| Crystal | Symmetry | Theory | Remark | Result |
|---|---|---|---|---|
| CuNiV4O12 | C2, No. 5 | r²SCAN+U | - | unit cell volume 470.9 Å³; number of atoms in the cell 36; volume per atom 13.08 Å³ |
| Nb4GaSb2 | I4/mcm, No. 140 | PET-OMat-S (machine-learned potential) | - | cell volume 554.9 Å³; number of formula units Z 4; volume per atom 19.82 Å³ |
| Ca16IrSi7O32 | Cm | DFT (r2SCAN) | - | unit cell volume (Z = 2) 1553 Å³ |
| SnTi3CGe3 | P3m1, No. 156 | hybrid DFT (HSE06) | - | unit cell volume 147.0 Å³; number of atoms in the cell 8 |
| CuSiPS | R3m, No. 160 | DFT (LDA) | - | conventional cell volume (hexagonal axes) 205.2 Å³; number of formula units Z 3 |
| Sc5TiZn6 | Immm, No. 71 | DFT (r2SCAN) | - | unit-cell volume (Z = 2) 431.1 Å³ |
| TaRu2 | Cmmm, No. 65 | HSE12 | - | unit cell volume 177.1 Å³; number of formula units Z 4 |
| Ti2Cu3 | P4/nmm, No. 129 | DFT-PBE | - | conventional cell volume (Z = 2) 139.1 Å³; volume per atom 13.91 Å³ |
| ScNi2In | Fm-3m, No. 225 | DFT (r2SCAN) | - | unit cell volume 240.8 Å³; number of formula units Z 4 |
| Sr2Zn3Ga4Pb | P-4m2, No. 115 | DFT (r2SCAN) | - | cell volume (10 atoms) 218.6 Å³ |
| MnPd2Al | I4/mmm, No. 139 | DFT-PBEsol | - | cell volume (Z = 2) 112.3 Å³; volume per atom 14.03 Å³ |
| C6H10MnN8O | P-1, No. 2 | r²SCAN+rVV10 | - | cell volume (Z = 2) 500.8 Å³; volume per atom 9.630 Å³ |
| B1 indium phosphide | - | DFT-PBEsol | - | cell volume V 162.6 Å³; number of formula units Z 4 |
| K2AuI3Br2 | P-1, No. 2 | DFT-PBEsol | - | unit cell volume (8 atoms) 297.4 Å³; volume per atom 37.17 Å³ |
| AlCoRhNi | Pmmm, No. 47 | DFT (r2SCAN) | doubtful | unit cell volume (Z = 1) 49.16 Å³ |
| Hf2TaO5N | P2_1/c, No. 14 | hybrid DFT (HSE06) | - | cell volume V (36 atoms) 405.0 Å³ |
| Al6P3SbAs2 | Pm, No. 6 | GFN1-xTB (tight binding) | - | volume of the unit cell 262.8 Å³; number of atoms in the cell 12; volume per atom 21.90 Å³ |
| AlB2N3 | P3m1, No. 156 | r²SCAN0 | - | cell volume 43.59 Å³; number of formula units Z 1; volume per atom 7.266 Å³ |
| BaLuCuSe3 | Cmcm, No. 63 | HSEsol | - | volume of the unit cell 586.1 Å³; number of atoms in the cell 24 |
| Ti6Al3C2N | Cm, No. 8 | MACE-MPA-0 (machine-learned potential) | - | conventional cell volume (24 atoms) 327.1 Å³ |
| Ru2CdAl3 | Cmmm, No. 65 | DFT-PBEsol | - | unit-cell volume 172.5 Å³; number of formula units Z 2 |
| LiSc4Ir2 | R-3m | DFT (LDA) | - | cell volume (hexagonal axes) 375.9 Å³; number of formula units Z 3 |
| MoTaS2Se2 | P3m1, No. 156 | PBE+D3(BJ) | - | volume of the conventional unit cell (12 atoms) 231.4 Å³ |
| LaRuSi | P4/nmm, No. 129 | DFT (r2SCAN) | - | unit-cell volume 129.5 Å³; number of atoms in the cell 6 |